Calculated properties

Ta₂W₃Mo₂ (space group R-3m) was studied in BEEF-vdW, where its unit cell volume (hexagonal axes, Z = 3) equals 348.3 Å³ and its volume per atom equals 16.59 Å³.
Within MACE-MPA-0 (machine-learned potential), Sc₆Ru₄CuAu (space group I4/mmm) is found to have a unit-cell volume (Z = 2) of 414.1 Å³.
Zn4STe3 (space group I-42m) was studied in Stillinger-Weber (force field), where its volume of the conventional unit cell (16 atoms) equals 416.9 Å³.
Within DFT-r2SCAN, CdZn2SeTe2 (space group P2) is found to have a conventional cell volume (Z = 1) of 154.8 Å³.
Ti₂H₅ (space group P4/mmm) was studied in DFT-r2SCAN, where its cell volume (Z = 1) equals 43.54 Å³ and its volume per atom equals 6.220 Å³.
Within DFT-PBE, CsCuO₂ (space group Cmcm) is found to have a unit cell volume (Z = 4) of 366.9 Å³ and a volume per atom of 22.93 Å³.
DyNi₂Si₂ (space group I4/mmm) was studied in PET-OMat-S (machine-learned potential), where its cell volume (10 atoms) equals 149.1 Å³ and its volume per atom equals 14.91 Å³.
Nb₂Cu₃ (space group Immm) was studied in SevenNet-0 (machine-learned potential), where its volume of the unit cell (10 atoms) equals 146.2 Å³.
Within PET-MAD-S 1.6 (machine-learned potential), Cd₄S₃Se (space group I4/mmm) is found to have a volume of the conventional unit cell (16 atoms) of 334.0 Å³.
Within TPSS, CuGaC₄N₄ (space group P-43m) is found to have a conventional cell volume of 202.3 Å³ and a number of formula units Z of 1.
Cd₄SnSSe₄ (space group R3m) was studied in DFT (LDA), where its volume of the unit cell (hexagonal axes) equals 654.5 Å³ and its number of atoms in the cell equals 30.
Within r2SCAN+rVV10, CoFeSe₂ (space group P-4m2) is found to have a unit-cell volume (4 atoms) of 71.36 Å³.
Within optB86b-vdW, cubic double perovskite Ba₂ZnWO₆ is found to have a conventional cell volume of 537.2 Å³ and a number of formula units Z of 4.
Within PET-OMat-S+D3(BJ) (machine-learned potential), SrI2-type EuI₂ is found to have a volume of the conventional unit cell of 932.2 Å³ and a number of atoms in the cell of 24.
Co₆Cu (space group R-3m) was studied in CHGNet 0.3.0 (machine-learned potential), where its conventional cell volume (hexagonal axes) equals 230.6 Å³ and its number of atoms in the cell equals 21.
Within DFT-r2SCAN, CaLaCuSi₃ (space group Fmmm) is found to have a conventional cell volume (48 atoms) of 999.8 Å³.
Cu₃O₂ (space group R-3m) was studied in MACE-MPA-0 (machine-learned potential), where its conventional cell volume (hexagonal axes) equals 208.1 Å³ and its number of formula units Z equals 3.
BeZn₄S₅ (space group I-4m2) was studied in PET-OMAD-S+D3(BJ) (machine-learned potential), where its unit cell volume equals 352.8 Å³ and its number of formula units Z equals 2.
LiTaO₃ (space group P4/mbm) was studied in DFT-r2SCAN, where its unit cell volume equals 113.3 Å³, its number of formula units Z equals 2 and its volume per atom equals 11.33 Å³.
HfZrO4 (space group Cmmm) was studied in MS2, where its unit cell volume (12 atoms) equals 151.0 Å³ and its volume per atom equals 12.59 Å³.
Within DFT-r2SCAN, W₂Fe₃Sb (space group P6₃/mmc) (remark: doubtful) is found to have a unit cell volume (Z = 2) of 170.4 Å³.
Cd₄Mg₃S₆Se (space group R3m) was studied in PET-OMat-S+D3(BJ) (machine-learned potential), where its unit cell volume (hexagonal axes, Z = 3) equals 1024 Å³.
B2 PdIn was studied in DFT-r2SCAN, where its unit cell volume (Z = 1) equals 34.88 Å³ and its volume per atom equals 17.44 Å³.
Within SevenNet-l3i5 (machine-learned potential), Sr₄ZnCuO₆ (space group C2/m) is found to have a conventional cell volume of 362.6 Å³ and a number of atoms in the cell of 24.
Within rSCAN, Hf₂ZrCu (space group P4/mmm) is found to have a volume of the conventional unit cell of 78.17 Å³ and a number of formula units Z of 1.
Within DFT-r2SCAN, SnHg3S4 (space group P-43m) is found to have a cell volume V (8 atoms) of 222.6 Å³.
Within r2SCAN+D4, Y₃C (space group P-3m1) is found to have a unit-cell volume (4 atoms) of 102.7 Å³ and a volume per atom of 25.68 Å³.
NaFeF₃ (space group R-3) was studied in DFT-r2SCAN, where its cell volume V (hexagonal axes, Z = 6) equals 381.0 Å³.
α-Mg was studied in DFT-PBEsol, where its unit cell volume equals 45.00 Å³, its number of atoms in the cell equals 2 and its volume per atom equals 22.50 Å³.
Cu₂AgAu₆ (space group C2/m) was studied in DFT-r2SCAN, where its conventional cell volume equals 293.2 Å³ and its number of formula units Z equals 2.
Within r2SCAN+rVV10, Rb2La6SnGeTe6 (space group Fm-3m) is found to have a volume of the conventional unit cell of 2273 Å³ and a number of formula units Z of 4.
Zn2Al3Sb3Te2 (space group C2) was studied in DFT-r2SCAN, where its volume of the unit cell equals 583.4 Å³ and its number of atoms in the cell equals 20.